compound; symmetry; system; functional; remark; result
defect-spinel Al2S3; -; sulfur-site nitrogen, Wyck. 16h, x/a = 0, y/b = 0.01, z/c = 0.75, allowed chemical potentials that minimize the defect's E_f; r2SCAN with HSE06 band edges; further charges may be stable; "formation energy E_f of the defect with charge +1 for a Fermi level at the top of the valence band 2.62 eV; formation energy E_f of the defect with charge 0 for a Fermi level at the top of the valence band 1.82 eV; formation energy E_f of the defect with charge -1 for a Fermi level at the top of the valence band 2.56 eV"
AlSb; F-43m; interstitial Sb, in the growth that favours it most; r2SCAN+rVV10 with HSE06 band edges; further charges may be stable; "formation energy E_f of the defect with charge +3 for a Fermi level at the top of the valence band 2.28 eV; formation energy E_f of the defect with charge +2 for a Fermi level at the top of the valence band 2.56 eV; formation energy E_f of the defect with charge +1 for a Fermi level at the top of the valence band 2.72 eV; formation energy E_f of the defect with charge 0 for a Fermi level at the top of the valence band 3.34 eV; formation energy E_f of the defect with charge -1 for a Fermi level at the top of the valence band 4.20 eV"
Ba1 O3 Sn2; C2/c, no. 15; oxygen-site fluorine, 4e position (0, 0.63, 0.25), grown under conditions most conducive to this defect; r2SCAN with HSE06 band edges; -; "formation energy E_f of the defect with charge 0 for a Fermi level at the top of the valence band 1.64 eV; formation energy E_f of the defect with charge -1 for a Fermi level at the top of the valence band 2.65 eV"
C1 Cs1 Li1 N2; P2/c, no. 13; nitrogen monovacancy, under the most favorable growth conditions for the defect; r2SCAN with HSE06 band edges; -; "formation energy E_f of the defect with charge +1 for a Fermi level at the top of the valence band -1.45 eV; formation energy E_f of the defect with charge 0 for a Fermi level at the top of the valence band 1.76 eV; formation energy E_f of the defect with charge -1 for a Fermi level at the top of the valence band 5.53 eV; formation energy E_f of the defect with charge -2 for a Fermi level at the top of the valence band 9.98 eV"
O7 Se1 Te2; Pmn21, no. 31; tellurium self-interstitial, in equilibrium with the host's decomposition products; r2SCAN+rVV10 with HSE06 band edges; further charges may be stable; "formation energy E_f of the defect with charge +2 for a Fermi level at the top of the valence band -1.24 eV; formation energy E_f of the defect with charge 0 for a Fermi level at the top of the valence band 3.39 eV"
Ca3 O12 Te2 Zn3; Ia-3d, no. 230; zinc-on-tellurium antisite defect, under the most favorable growth conditions for the defect; r2SCAN with HSE06 band edges; -; "formation energy E_f of the defect with charge -3 for a Fermi level at the top of the valence band 13.60 eV; formation energy E_f of the defect with charge -4 for a Fermi level at the top of the valence band 17.67 eV"
Bi1 O3 Y1; Pnma, no. 62; yttrium monovacancy, under the most favorable growth conditions for the defect; r2SCAN with HSE06 band edges; -; formation energy E_f of the defect with charge -3 for a Fermi level at the top of the valence band 5.87 eV
Ba1 Mo1 O4; P21/m, no. 11; oxygen-site fluorine, 2e position (0.36, 0.25, 0.01), grown under conditions most conducive to this defect; r2SCAN with HSE06 band edges; further charges may be stable; "formation energy E_f of the defect with charge +1 for a Fermi level at the top of the valence band -2.46 eV; formation energy E_f of the defect with charge 0 for a Fermi level at the top of the valence band 1.58 eV; formation energy E_f of the defect with charge -1 for a Fermi level at the top of the valence band 6.70 eV"
La3 O6 Y1; R-3, no. 148; lanthanum monovacancy, under the most favorable growth conditions for the defect; r2SCAN with HSE06 band edges; -; "formation energy E_f of the defect with charge +1 for a Fermi level at the top of the valence band 4.43 eV; formation energy E_f of the defect with charge -1 for a Fermi level at the top of the valence band 6.93 eV; formation energy E_f of the defect with charge -2 for a Fermi level at the top of the valence band 8.00 eV; formation energy E_f of the defect with charge -3 for a Fermi level at the top of the valence band 9.73 eV"
CaMg2Bi2; P-3m1; Mg on Ca's site, in the growth that favours it most; r2SCAN+rVV10 with HSE06 band edges; -; formation energy E_f of the defect with charge 0 for a Fermi level at the top of the valence band 0.10 eV
Ba2 Ge2 Te5; Pna21, no. 33; tellurium-site bromine, Wyck. 4a, frac. coords. 0.08 0.7 0.55, most defect-favoring growth limit; r2SCAN+rVV10 with HSE06 band edges; -; "formation energy E_f of the defect with charge +1 for a Fermi level at the top of the valence band 0.04 eV; formation energy E_f of the defect with charge 0 for a Fermi level at the top of the valence band 1.12 eV; formation energy E_f of the defect with charge -1 for a Fermi level at the top of the valence band 2.25 eV"
Al1 K3 P2; P-1, no. 2; phosphorus-site carbon, Wyckoff 2i, x = 0.28, y = 0.78, z = 0.86, growth conditions giving the defect its lowest formation energy; r2SCAN+rVV10 with HSE06 band edges; -; "formation energy E_f of the defect with charge +3 for a Fermi level at the top of the valence band 1.63 eV; formation energy E_f of the defect with charge +2 for a Fermi level at the top of the valence band 1.35 eV; formation energy E_f of the defect with charge 0 for a Fermi level at the top of the valence band 2.53 eV; formation energy E_f of the defect with charge -1 for a Fermi level at the top of the valence band 3.91 eV"
wurtzite InN; -; indium-site zirconium, in equilibrium with the host's decomposition products; r2SCAN with HSE06 band edges; "further charges may be stable; Its formation energy is below zero at every Fermi level, so either the crystal takes up this defect in bulk, or a competing phase that would limit it isn't listed"; "formation energy E_f of the defect with charge +1 for a Fermi level at the top of the valence band -1.26 eV; formation energy E_f of the defect with charge 0 for a Fermi level at the top of the valence band -0.60 eV"
Al1 Ca3 N3; P21/c, no. 14; nitrogen monovacancy, 4e position (0.34, 0.07, 0.68), grown under conditions most conducive to this defect; r2SCAN with HSE06 band edges; -; formation energy E_f of the defect with charge -3 for a Fermi level at the top of the valence band 14.14 eV
Sb1 Se2; C2/m, no. 12; selenium-site iodine, Wyckoff 4i, x = 0.35, y = 0, z = 0.4, growth conditions giving the defect its lowest formation energy; r2SCAN+rVV10 with HSE06 band edges; further charges may be stable; "formation energy E_f of the defect with charge +1 for a Fermi level at the top of the valence band 0.87 eV; formation energy E_f of the defect with charge -1 for a Fermi level at the top of the valence band 3.09 eV"
Cu2BeSiSe4; I-42m; Si vacancy, in the growth that favours it most; r2SCAN with HSE06 band edges; further charges may be stable; "formation energy E_f of the defect with charge +2 for a Fermi level at the top of the valence band 3.19 eV; formation energy E_f of the defect with charge +1 for a Fermi level at the top of the valence band 3.25 eV; formation energy E_f of the defect with charge 0 for a Fermi level at the top of the valence band 3.32 eV; formation energy E_f of the defect with charge -2 for a Fermi level at the top of the valence band 4.38 eV; formation energy E_f of the defect with charge -4 for a Fermi level at the top of the valence band 7.11 eV"
AgBiSCl2; Cmcm; Pb on Bi's site, in the growth that favours it most; r2SCAN with HSE06 band edges; further charges may be stable; formation energy E_f of the defect with charge -1 for a Fermi level at the top of the valence band 1.12 eV
O6 Sc1 Y3; Cmc21, no. 36; yttrium-site magnesium, 8b position, fractional coordinates 0.2, 0.39, 0.05, optimal growth conditions for forming the defect; r2SCAN with HSE06 band edges; -; "formation energy E_f of the defect with charge +1 for a Fermi level at the top of the valence band 1.38 eV; formation energy E_f of the defect with charge 0 for a Fermi level at the top of the valence band 1.91 eV; formation energy E_f of the defect with charge -1 for a Fermi level at the top of the valence band 3.14 eV"
monoclinic HfO2; P21/c, no. 14; oxygen-site bromine, 4e position (0.43, 0.17, 0.66), grown under conditions most conducive to this defect; r2SCAN with HSE06 band edges; -; "formation energy E_f of the defect with charge +1 for a Fermi level at the top of the valence band -0.63 eV; formation energy E_f of the defect with charge 0 for a Fermi level at the top of the valence band 4.33 eV; formation energy E_f of the defect with charge -1 for a Fermi level at the top of the valence band 9.96 eV"
B1 O8 P1 Pb4; P21/c, no. 14; oxygen-site sulfur, 4e position (0.21, 0.72, 0.16), grown under conditions most conducive to this defect; r2SCAN with HSE06 band edges; further charges may be stable; "formation energy E_f of the defect with charge +4 for a Fermi level at the top of the valence band -2.09 eV; formation energy E_f of the defect with charge +2 for a Fermi level at the top of the valence band -0.64 eV; formation energy E_f of the defect with charge 0 for a Fermi level at the top of the valence band 1.07 eV"
olivine-type Mg2GeS4; -; germanium monovacancy, under the most favorable growth conditions for the defect; r2SCAN with HSE06 band edges; further charges may be stable; "formation energy E_f of the defect with charge +3 for a Fermi level at the top of the valence band -0.20 eV; formation energy E_f of the defect with charge +2 for a Fermi level at the top of the valence band -0.66 eV; formation energy E_f of the defect with charge +1 for a Fermi level at the top of the valence band 0.72 eV; formation energy E_f of the defect with charge 0 for a Fermi level at the top of the valence band 2.36 eV; formation energy E_f of the defect with charge -1 for a Fermi level at the top of the valence band 5.33 eV; formation energy E_f of the defect with charge -2 for a Fermi level at the top of the valence band 7.54 eV"
K2 O12 P4 Sr1; I-4, no. 82; strontium-site lithium, under the most favorable growth conditions for the defect; r2SCAN with HSE06 band edges; further charges may be stable; "formation energy E_f of the defect with charge 0 for a Fermi level at the top of the valence band 1.42 eV; formation energy E_f of the defect with charge -1 for a Fermi level at the top of the valence band 3.56 eV"
B5 O12 Tm3; Pmna, no. 53; oxygen-site carbon, 4g site at (0.25, 0.34, 0.25), under growth conditions most favorable to the defect; r2SCAN with HSE06 band edges; further charges may be stable; "formation energy E_f of the defect with charge +1 for a Fermi level at the top of the valence band 2.61 eV; formation energy E_f of the defect with charge 0 for a Fermi level at the top of the valence band 5.25 eV; formation energy E_f of the defect with charge -1 for a Fermi level at the top of the valence band 7.96 eV"
C8H8O2; P21/c, no. 14; carbon monovacancy, position 4e, fractional coordinates 0.16, 0.02, 0.38, with the crystal's decomposition phases as atomic reservoirs; r2SCAN+rVV10 with HSE06 band edges; -; "formation energy E_f of the defect with charge +1 for a Fermi level at the top of the valence band 0.47 eV; formation energy E_f of the defect with charge 0 for a Fermi level at the top of the valence band 0.66 eV"
wurtz-stannite Li2CdSnS4; -; lithium monovacancy, under the most favorable growth conditions for the defect; r2SCAN with HSE06 band edges; further charges may be stable; "formation energy E_f of the defect with charge +3 for a Fermi level at the top of the valence band 0.64 eV; formation energy E_f of the defect with charge +2 for a Fermi level at the top of the valence band 0.99 eV; formation energy E_f of the defect with charge +1 for a Fermi level at the top of the valence band 1.26 eV; formation energy E_f of the defect with charge 0 for a Fermi level at the top of the valence band 1.45 eV; formation energy E_f of the defect with charge -1 for a Fermi level at the top of the valence band 2.47 eV"
KScO2; R-3m; C on O's site, in the growth that favours it most; r2SCAN with HSE06 band edges; further charges may be stable; "formation energy E_f of the defect with charge +4 for a Fermi level at the top of the valence band -4.56 eV; formation energy E_f of the defect with charge +3 for a Fermi level at the top of the valence band -2.24 eV; formation energy E_f of the defect with charge +2 for a Fermi level at the top of the valence band 0.37 eV; formation energy E_f of the defect with charge +1 for a Fermi level at the top of the valence band 2.46 eV; formation energy E_f of the defect with charge 0 for a Fermi level at the top of the valence band 4.50 eV; formation energy E_f of the defect with charge -1 for a Fermi level at the top of the valence band 7.74 eV"
P1 S1 Se3 Y1; P-1, no. 2; yttrium self-interstitial, under the most favorable growth conditions for the defect; r2SCAN+rVV10 with HSE06 band edges; further charges may be stable; "formation energy E_f of the defect with charge +3 for a Fermi level at the top of the valence band 0.04 eV; formation energy E_f of the defect with charge +2 for a Fermi level at the top of the valence band 0.70 eV; formation energy E_f of the defect with charge +1 for a Fermi level at the top of the valence band 1.36 eV; formation energy E_f of the defect with charge 0 for a Fermi level at the top of the valence band 3.17 eV"
Ba1 Bi4 Mg5; P-3m1, no. 164; barium monovacancy, under the most favorable growth conditions for the defect; r2SCAN+rVV10 with HSE06 band edges; -; "formation energy E_f of the defect with charge 0 for a Fermi level at the top of the valence band 1.22 eV; formation energy E_f of the defect with charge -1 for a Fermi level at the top of the valence band 1.22 eV; formation energy E_f of the defect with charge -2 for a Fermi level at the top of the valence band 1.25 eV"
Cd2 Hg1 Te3; Cmc21, no. 36; mercury monovacancy, under the most favorable growth conditions for the defect; r2SCAN+rVV10 with HSE06 band edges; -; "formation energy E_f of the defect with charge +3 for a Fermi level at the top of the valence band 2.10 eV; formation energy E_f of the defect with charge +2 for a Fermi level at the top of the valence band 1.77 eV; formation energy E_f of the defect with charge +1 for a Fermi level at the top of the valence band 2.50 eV; formation energy E_f of the defect with charge 0 for a Fermi level at the top of the valence band 1.73 eV; formation energy E_f of the defect with charge -1 for a Fermi level at the top of the valence band 1.93 eV; formation energy E_f of the defect with charge -2 for a Fermi level at the top of the valence band 2.16 eV"
K5 Mo4 Na3 O16; P1, no. 1; sodium-on-potassium antisite defect, Wyck. 1a, frac. coords. 0 0 0, most defect-favoring growth limit; r2SCAN with HSE06 band edges; further charges may be stable; formation energy E_f of the defect with charge 0 for a Fermi level at the top of the valence band 0.14 eV
Ge2 N6 Sr5; C2/c, no. 15; nitrogen-site sulfur, 8f site at (0.22, 0.07, 0.44), in equilibrium with the host's decomposition products; r2SCAN with HSE06 band edges; -; formation energy E_f of the defect with charge -1 for a Fermi level at the top of the valence band 4.59 eV
Cd1 Hg3 S4; Pmn21, no. 31; mercury self-interstitial, under the most favorable growth conditions for the defect; r2SCAN+rVV10 with HSE06 band edges; further charges may be stable; "formation energy E_f of the defect with charge +2 for a Fermi level at the top of the valence band -0.16 eV; formation energy E_f of the defect with charge +1 for a Fermi level at the top of the valence band 0.71 eV; formation energy E_f of the defect with charge 0 for a Fermi level at the top of the valence band 1.59 eV"